Simulation summary

Ge–Sb–Se–S glass (30 at.% Ge, 17 at.% Sb, 25 at.% Se and 28 at.% S)
functional: DFT (r2SCAN)
remark: a learned potential made the glass
static dielectric constant: 17.219

C₁₈H₁₀O₄ (P-1, no. 2)
functional: r2SCAN + spin-orbit coupling
valence-band spin splitting Δ_v: 0.00 meV
spin-splitting parameter α of the valence band: 0.00 eV Å
conduction-band spin splitting: 0.00 meV
spin-splitting strength α in the conduction band: 0.00 eV Å

La2CrNpS6 (P21/c), 237Np Mössbauer spectrum
functional: DFT (r2SCAN)
δ(Np) relative to NpAl₂: 14 mm/s

Sr2Ta2O7 (Cmcm), holes
functional: r2SCAN + spin-orbit coupling
maximum PF/τ at 300 K: 12 ×10¹⁰ W/(m K² s)
maximum PF/τ at 600 K: 25 ×10¹⁰ W/(m K² s)
maximum PF/τ at 900 K: 35 ×10¹⁰ W/(m K² s)